- VW2MoSi8 [Cmmm]: r²SCAN volume 13.2 Å³ per atom
- Ti4IrBi2 [I4/mcm]: r²SCAN (remark: With all its spins parallel, the crystal lies 4.4 meV per spin above this order in r2SCAN, which is far less than in the model. So its spins don't follow the model, and none of these values can be relied on) Neel temperature 116 K, mean field temperature 168 K, Curie Weiss temperature -14 K, magnon bandwidth 164 meV, fastest magnon speed 46 km/s
- RbTaOBr2Cl2 [C2, #5]: r2SCAN+rVV10 mean Bader basin volume (Rb) 26.0 Å³, mean Bader basin volume (Ta) 10.7 Å³, mean Bader basin volume (O) 14.8 Å³, mean Bader basin volume (Br) 34.9 Å³, mean Bader basin volume (Cl) 32.4 Å³
- Ge2P2Se6 [Pc, #7]: r2SCAN+rVV10 hole density of states mass 2.3 m_e, effective density of valence states at 300 K 8.6e+19 per cm³, distance to the next valence band 0.00 eV
- Na2AgTlF6 [R3, #146], P = 5 GPa: HSE lattice constant a 5.771 Å, lattice constant c 14.49 Å, density 5.628 g/cm³, mean distance to the nearest neighbour 2.176 Å, shortest distance from Tl to its first shell of neighbours 2.128 Å, longest distance from Tl to its first shell of neighbours 2.190 Å
- ordered Zr0.2Ti0.8Mn [P4/mmm, #123]: r²SCAN net magnetic moment 0.73 μB per atom
- ScNiIn [P-62m]: r²SCAN states at the Fermi level 0.84 per eV per atom
- Pb3Sn2HgTe6 [C2/m, #12]: HSE calculated band gap 0.00 eV
- LaCuW2O8 [P-1, #2]: r²SCAN elastic constant (C24) 2.7 GPa, elastic constant (C25) 7.9 GPa, elastic constant (C26) -34.8 GPa, elastic constant (C34) 6.8 GPa, elastic constant (C35) -13.8 GPa, elastic constant (C36) -17.6 GPa
- U(PO4)(OH) [Cmce, #64]: r2SCAN+U electrons per atom (filled shells, P 3p) 1.0, band centre from the valence band top (filled shells, P 3p) -6.64 eV, electrons per atom (filled shells, O 2p) 4.9, band centre from the valence band top (filled shells, O 2p) -4.25 eV
- CsNiIrCl6 [P312]: DFT-LDA calculated band gap 0.88 eV
- Ba3NSe [C2/c, #15]: r2SCAN+rVV10 nearest neighbours (Ba–N) 2.57 Å, nearest neighbours (Ba–Se) 3.22 Å
- ScNiSn2 [Cmcm, #63]: r²SCAN mean Bader charge (Sc) 1.47 e, mean Bader charge (Ni) -0.69 e, mean Bader charge (Sn) -0.39 e
- ordered Cd0.5Zn0.5Se [I-42d, #122], H(i): HSE transition level above valence band (+1/-1) 1.69 eV, transition level below conduction band (+1/-1) 0.21 eV
- ZnSn0.125Ge0.875As2 [I-42d, #122], chemically disordered alloy: HSE calculated band gap with spin-orbit coupling 0.95 eV, calculated gap bowing 0.45 eV
- TlSn2Br5 [I4/mcm, #140]: r2SCAN and r2SCAN+rVV10 electronic permittivity 5.66, refractive index 2.38, birefringence 0.220, reflectance below the gap 0.166, electronic polarisability 35.6 Å³ per formula unit, highest polar longitudinal frequency 184 cm-1
- C20H12F4N2 [P21/c]: r2SCAN+rVV10 volume 9.5 Å³ per atom
- Au3In2Sn2 [C2/m]: r²SCAN resistivity times mean free path along worst axis 14.7 ×10⁻¹⁶ Ω m²
- In3O4F [Cc, #9]: r2SCAN with spin–orbit coupling valence spin splitting 0.00 meV, conduction spin splitting 0.00 meV
- V2WO8 [Cm, #8]: r²SCAN largest longitudinal e 1.94 C/m², largest longitudinal d 29.5 pC/N, largest shear d 62.7 pC/N, size of hydrostatic d 15.9 pC/N, largest longitudinal g 310 mV m/N, largest thickness coupling k2 22.6 %
- Li2Sn(OH)6·2H2O [P2_1/c, #14], mobile holes (h⁺): HSE06 with spin–orbit coupling (remark: The holes are so heavy that they may hop rather than move in bands, which the calculation assumes) Seebeck coefficient at 600 K (doping 1e+18 per cm³) 876 μV/K, Seebeck coefficient at 600 K (doping 1e+19 per cm³) 678 μV/K, Seebeck coefficient at 600 K (doping 1e+20 per cm³) 480 μV/K, Seebeck coefficient at 600 K (doping 1e+21 per cm³) 281 μV/K
- pyrite-type ZnSe2 [Pa-3]: HSEsol volume 20.2 Å³ per atom
- Fe7Pt6 [R-3m], (01-15) surface: r²SCAN surface energy 2.06 J/m²
- BiPSe4 [C2/c, #15]: r2SCAN+rVV10 field gradient Vzz (Bi) 16.8 ×10²¹ V/m², field gradient's asymmetry (Bi) 0.62, quadrupole coupling size (Bi) 171 MHz, highest NQR line (Bi) 27.7 MHz, field gradient Vzz (P) -0.36 ×10²¹ V/m², field gradient's asymmetry (P) 0.31